We ran r2SCAN with HSE06 band edges on a B atom occupying a Sn lattice site (BSn) in cassiterite (SnO₂) (in the growth that favours it most) and found that its formation energy with Fermi level in mid gap is 4.40 eV.
When a Zr atom occupying a Sm lattice site (ZrSm) in SmNa₃Br₆ (space group R-3) (in the growth that favours it most) is calculated with r2SCAN+rVV10 with HSE06 band edges, the formation energy with Fermi level in mid gap is -0.11 eV.
We ran r2SCAN with HSE06 band edges on Si vacancy in Fe2TiSi (space group Fm-3m) (in the growth that favours it most) (remark: further charges may be stable) and found that its formation energy with Fermi level in mid gap is 3.62 eV.
We ran r2SCAN with HSE06 band edges on a Se atom occupying a P lattice site (SeP) in Sn₂Ag₃Si₃P₆ (space group I-43m) (in the growth that favours it most) and found that its formation energy with Fermi level in mid gap is 1.24 eV.
We ran r2SCAN+rVV10 with HSE06 band edges on antisite Sn on the Sr sublattice (SnSr) in SrSn₂Cl₆·5H₂O (space group C2/c) (in equilibrium with the phases into which the crystal would decompose) (remark: further charges may be stable) and found that its formation energy with Fermi level in mid gap is 0.52 eV.
We ran r2SCAN with HSE06 band edges on a vacant Y site (VY) in Y₂OS₂ (space group P2₁/c) (site 4e at 0.08 0.14 0.32, in the growth that favours it most) (remark: further charges may be stable) and found that its formation energy with Fermi level in mid gap is 1.79 eV.
When a vacant Dy site (VDy) in DyRbO₂ (space group R-3m) (in the growth that favours it most) is calculated with r2SCAN with HSE06 band edges, the formation energy with Fermi level in mid gap is 1.44 eV.
When a vacant Sb site (VSb) in LaSbS₂Br₂ (space group P2₁/c) (site 4e at 0.23 0.66 0.95, in the growth that favours it most) is calculated with r2SCAN+rVV10 with HSE06 band edges, the formation energy with Fermi level in mid gap is 0.87 eV.
We ran r2SCAN+rVV10 with HSE06 band edges on antisite Se on the Zn sublattice (SeZn) in ordered Cd₀.₅Zn₀.₅Se (space group P-4m2) (in the growth that favours it most) (remark: further charges may be stable) and found that its formation energy with Fermi level in mid gap is 1.48 eV.
We ran r2SCAN with HSE06 band edges on antisite Al on the Ga sublattice (AlGa) in ordered Ga₀.₂Al₀.₈P (space group Imm2) (in the growth that favours it most) and found that its formation energy with Fermi level in mid gap is -0.03 eV.
When N on O's site in ZnGa2O4 (space group Imma) (site 8i at 0.24 0.25 1.0, in the growth that favours it most) is calculated with r2SCAN with HSE06 band edges, the formation energy with Fermi level in mid gap is 2.27 eV.
We ran r2SCAN with HSE06 band edges on a Cl atom occupying an O lattice site (ClO) in Hf₃Ba₂O₈ (space group C2/m) (site 4i at 0.4 0 0.53, in the growth that favours it most) (remark: further charges may be stable) and found that its formation energy with Fermi level in mid gap is -0.40 eV.
When a Zr atom occupying a Sc lattice site (ZrSc) in ScY₃O₆ (space group Cmc2₁) (in the growth that favours it most) is calculated with r2SCAN with HSE06 band edges, the formation energy with Fermi level in mid gap is -1.11 eV.
When interstitial H in Cu2CdSnTeSe3 (space group Cm) (in the growth that favours it most) is calculated with r2SCAN+rVV10 with HSE06 band edges (remark: further charges may be stable), the formation energy with Fermi level in mid gap is 1.47 eV.
We ran r2SCAN with HSE06 band edges on a vacant La site (VLa) in PtMgLa₂O₆ (space group P2₁/c) (in the growth that favours it most) (remark: further charges may be stable) and found that its formation energy with Fermi level in mid gap is 0.93 eV.
We ran r2SCAN+rVV10 with HSE06 band edges on a Cl atom occupying a S lattice site (ClS) in orthorhombic Sb₂S₃ (site 4c at 0.38 0.25 0.56, in the growth that favours it most) and found that its formation energy with Fermi level in mid gap is 0.09 eV.
We ran r2SCAN with HSE06 band edges on a Si atom occupying a P lattice site (SiP) in SrP₂ (space group P2₁/c) (site 4e at 0.43 0.6 0.28, in the growth that favours it most) and found that its formation energy with Fermi level in mid gap is 1.62 eV.
We ran r2SCAN with HSE06 band edges on N on O's site in NaVO2F2 (space group P21) (site 2a at 0.41 0.51 0.86, in the growth that favours it most) (remark: further charges may be stable) and found that its formation energy with Fermi level in mid gap is 3.04 eV.
We ran r2SCAN with HSE06 band edges on H in an interstitial position (Hᵢ) in Hf₃O₃N₂ (space group Cmcm) (in the growth that favours it most) (remark: further charges may be stable) and found that its formation energy with Fermi level in mid gap is 1.00 eV.
We ran r2SCAN+rVV10 with HSE06 band edges on a vacant Mg site (VMg) in Mg₂Ag₁₄Te₉ (space group P-1) (in the growth that favours it most) and found that its formation energy with Fermi level in mid gap is -0.32 eV.
We ran r2SCAN+rVV10 with HSE06 band edges on an Y atom occupying a Ba lattice site (YBa) in AuLaBaTeSe₂ (space group Cmcm) (in the growth that favours it most) and found that its formation energy with Fermi level in mid gap is 1.56 eV.
We ran r2SCAN with HSE06 band edges on a N atom occupying a S lattice site (NS) in Cu₄KAsS₄ (space group P2₁) (site 2a at 0.04 0.44 0.6, in the growth that favours it most) and found that its formation energy with Fermi level in mid gap is 2.35 eV.
We ran r2SCAN+rVV10 with HSE06 band edges on a Sb atom occupying a Te lattice site (SbTe) in BiSiTe₃ (space group P-31m) (in the growth that favours it most) (remark: further charges may be stable) and found that its formation energy with Fermi level in mid gap is 0.36 eV.
We ran r2SCAN+rVV10 with HSE06 band edges on As vacancy in K3Al2As3 (space group P21/m) (site 2e at 0.67 0.25 0.26, in the growth that favours it most) and found that its formation energy with Fermi level in mid gap is 0.90 eV.